First-principles data

compound; symmetry; functional; Co spin moment magnitude (with SOC) [Bohr magnetons]
monoclinic Co1 Cs1 I4 Tl1; #11; r²SCAN+U+rVV10; 2.57